Calculated properties

Crystal & Symmetry & Case & Functional & Remark & Result & expt. \\
\hline
InLi$_{4}$Sc$_{3}$Te$_{8}$ & #12 & - & MS1 & doubtful: the gap is so narrow that the bands may be inverted & harmonic average of the effective mass of holes over crystal directions 0.307 mₑ & - \\
La$_{2}$NO$_{3}$Pd$_{2}$ & #69 & on the lattice of La2Ni2O3N & r2SCAN & - & frequency of the lowest Γ-point optical mode (negative values denote imaginary frequencies) -316.9 cm⁻¹ & - \\
C$_{11}$H$_{16}$N$_{4}$O$_{5}$ & #4 & - & r2SCAN+rVV10 & - & energy above the convex hull 143 meV atom⁻¹; energy of cohesion 4.74 eV per atom; ρ$_{calc}$ 1.50 g cm⁻³ & - \\
CuAl2-type FeGe$_{2}$ & - & paired Fe-on-Ge and Ge-on-Fe antisites, charge: 0 & r2SCAN & - & formation energy of a close antisite pair 2.84 eV & - \\
MoSc$_{2}$Tc$_{3}$ & #194 & - & r2SCAN with the coupling to phonons & - & electronic heat capacity coefficient γ$_{el}$ (r2SCAN functional) 17.10 mJ/(mol K²) & - \\
BCr$_{2}$ & #70 & - & r2SCAN & - & boron electric field gradient (V$_{zz}$) 1.11 ×10²¹ V/m²; B-site field-gradient asymmetry parameter 0.05; magnitude of e²qQ/h at the B site 1.09 MHz; B NQR frequency ν$_{NQR}$ (highest line) 0.545 MHz & - \\
CaIr2C & P4/mmm & - & r2SCAN & - & calculated band-gap energy 0.00 eV & - \\
MnFeAl & P4/nmm & - & r2SCAN & - & unscreened free-carrier plasma energy ħω_p 3.79 eV; minimum unscreened plasma energy over polarizations 2.48 eV; first (lowest) plasmon energy 16.89 eV; localised surface plasmon Q factor (−ε$_{1}$/ε$_{2}$) for 633 nm light 0.18; percentage of solar radiation absorbed by an opaque slab 41 %; fraction of daylight transmitted by a 10-nm-thick film 26 % & - \\
AlAsBiO$_{6}$ & #163 & - & HSE06+SOC & - & undoped Seebeck coefficient at 300 K 4 uV/K; undoped Seebeck coefficient at 600 K 4 uV/K; undoped Seebeck coefficient at 900 K 9 uV/K & - \\
As$_{2}$Cr$_{3}$O$_{2}$Sr$_{2}$ & #139 & - & r2SCAN & - & mean atomic volume 17.0 A^3/atom & - \\
F-43m ZnS(110) on F-43m GaP(110) & - & - & r2SCAN+rVV10 with HSE06 band edges & - & valence band offset of the film with respect to the substrate -1.09 eV; conduction band offset of the film with respect to the substrate 0.10 eV & the interface of ZnS with GaP: valence band offset = 0.83 eV (GaP's edge is the higher) \\
SrMoO4 & Cmcm & - & r2SCAN & - & second-order elastic constant C$_{44}$ 24.1 GPa; second-order elastic constant C$_{55}$ 5.4 GPa; second-order elastic constant C$_{66}$ 6.2 GPa & - \\